Calculated properties

[hybrid DFT (HSE06)] K2Mg2PoO6 in C2/m: calculated bandgap = 3.5 eV
[hybrid DFT (HSE06)] Li3Sr2TaN4 in No. 58: calculated bandgap = 3.2 eV